Calculated properties

HfIr [No. 123]
functional: HSE12s
volume of the unit cell: 34.44 Å³
number of atoms in the cell: 2

TlGa2P3 [No. 119]
functional: DFT-PBE
volume of the conventional unit cell (12 atoms): 277.8 Å³
volume per atom: 23.15 Å³

ordered Ba0.75Sr0.25F2 [No. 139]
functional: DFT-r2SCAN
unit cell volume: 452.4 Å³
number of atoms in the cell: 24

Rb3MnO4 [C2]
functional: r²SCAN+U
unit cell volume (Z = 2): 332.6 Å³

LiI [No. 186]
functional: DFT-r2SCAN
unit cell volume (4 atoms): 130.8 Å³

KNa2ZnH5 [No. 140]
functional: DFT-r2SCAN
volume of the conventional unit cell (Z = 4): 493.9 Å³

LiLuPdGe [F-43m]
functional: MACE-MPA-0 (machine-learned potential)
unit cell volume: 266.2 Å³
number of atoms in the cell: 16

Si2GeN4 [No. 11]
functional: DFT-r2SCAN
cell volume V (14 atoms): 154.2 Å³
volume per atom: 11.01 Å³

CsCo2PuBr8 [No. 148]
functional: r²SCAN+U
cell volume V (hexagonal axes, Z = 3): 1240 Å³

MnCo3Ni3 [P63/m]
functional: DFT-r2SCAN
unit cell volume: 153.4 Å³
number of atoms in the cell: 14
volume per atom: 10.96 Å³

HgCd4Se5 [I-4]
functional: DFT-PBEsol
volume of the unit cell: 565.3 Å³
number of atoms in the cell: 20
volume per atom: 28.27 Å³

Pd6Cu2Sn [No. 12]
functional: DFT-r2SCAN
unit cell volume: 265.3 Å³
number of atoms in the cell: 18

GeB5O7F3 [No. 9]
functional: DFT-r2SCAN
volume of the conventional unit cell (Z = 4): 673.9 Å³

SrYAgS2Se [Cmcm]
functional: DFT-PBEsol
unit cell volume (24 atoms): 560.8 Å³
volume per atom: 23.36 Å³

Al3InPAs2Sb [Amm2]
functional: DFT-PBEsol
volume of the conventional unit cell: 317.2 Å³
number of formula units Z: 2
volume per atom: 19.82 Å³

La7Rh5 [No. 8]
functional: DFT-r2SCAN
unit cell volume: 659.5 Å³
number of atoms in the cell: 24
volume per atom: 27.48 Å³

NaNbO2 [No. 194]
functional: DFT-r2SCAN
unit cell volume: 87.12 Å³
number of atoms in the cell: 8

La4AgTe3 [No. 13]
functional: r²SCAN+rVV10
cell volume: 529.9 Å³
number of formula units Z: 2

CaSiN [No. 164]
functional: DFT-r2SCAN
unit cell volume: 102.7 Å³
number of atoms in the cell: 6
volume per atom: 17.11 Å³

ZrMo2O7 [No. 65]
functional: r²SCAN+rVV10
unit cell volume (Z = 2): 257.2 Å³
volume per atom: 12.86 Å³

PtTa2S2Se4 [C2/m]
functional: rev-vdW-DF2
cell volume V: 379.6 Å³
number of atoms in the cell: 18

KCu4S3 [No. 123]
functional: DFT-r2SCAN
conventional cell volume (8 atoms): 138.3 Å³

CaB6 [No. 221]
functional: AM05
unit cell volume: 70.35 Å³
number of atoms in the cell: 7

LaZn2 [No. 74]
functional: AM05
cell volume V: 254.3 Å³
number of atoms in the cell: 12

Cu3InO6 [No. 148]
functional: DFT-r2SCAN
volume of the conventional unit cell (hexagonal axes): 333.0 Å³
number of formula units Z: 3
volume per atom: 11.10 Å³

Nb
functional: GFN1-xTB (tight binding)
conventional cell volume (2 atoms): 38.10 Å³

ZnAl2S4 [No. 164]
functional: r²SCAN+D4
unit cell volume: 140.5 Å³
number of formula units Z: 1

CoTe [No. 194]
functional: DFT-PBE
unit cell volume: 71.19 Å³
number of formula units Z: 2

HoAgTe2 [No. 113]
functional: r²SCAN+rVV10
cell volume: 230.2 Å³
number of formula units Z: 2

MnW7Se15Br [No. 8]
functional: r²SCAN+rVV10
cell volume: 1003 Å³
number of formula units Z: 2
volume per atom: 20.89 Å³

Ti5NiGa4 [P4/mmm]
functional: DFT-r2SCAN
volume of the unit cell (Z = 1): 149.6 Å³

YCo2SiSb [No. 107]
functional: DFT-PBEsol
unit-cell volume (Z = 2): 163.5 Å³